1. hexagonal PrNiPbH2 (space group P6_3/mmc): DFT (r2SCAN) (remark: 4f moments left out) magnetic moment per formula unit 0.00 μB
2. tetragonal CaOs2O6 (space group P4_2/mnm): DFT (r2SCAN) total spin moment per formula unit 0.00 μB
3. tetragonal Ti4MoGeB2 (space group I4/mcm): DFT (r2SCAN) total magnetic moment per formula unit 0.00 μB
4. orthorhombic LiTa2NbO8 (space group Cmmm): DFT (r2SCAN) net magnetic moment 0.00 μB per formula unit
5. MnFeCoSn (space group F-43m): optB88-vdW (remark: another spin order may be lower) magnetic moment 4.09 μB/formula unit
6. KBa(NH)(NH2) (space group P21/m): vdW-DF3-opt2 magnetic moment per formula unit 0.00 μB
7. triclinic Hf2IBr6 (space group P-1): vdW-DF-cx magnetic moment per formula unit 0.00 μB
8. rhombohedral Co2RuSi2 (space group R3m): DFT (PBEsol) (remark: another spin order may be lower) magnetic moment 1.11 μB/formula unit
9. monoclinic Zr5Ge3Te (space group C2/c): DFT (r2SCAN) magnetic moment 0.00 μB per formula unit
10. Ce2Rh3PtSi4 (space group Ibam): DFT (r2SCAN) net moment 0.06 μB/formula unit
11. tetragonal KRh2ZnAs (space group I4/mmm): r²SCAN+rVV10 total spin moment per formula unit 0.00 μB
12. GdZrAu2Ga2 (space group P-6m2): DFT (r2SCAN) net magnetisation 7.75 μB per formula unit